{"formula": "InGa2AlP4", "sg": "Pm", "xc": "GFN1-xTB (tight binding)", "conventional cell volume [Å³]": 183.2, "number of formula units Z": 1}
{"formula": "L12 NiPt3", "xc": "DFT-PBEsol", "conventional cell volume [Å³]": 55.92, "number of atoms in the cell": 4}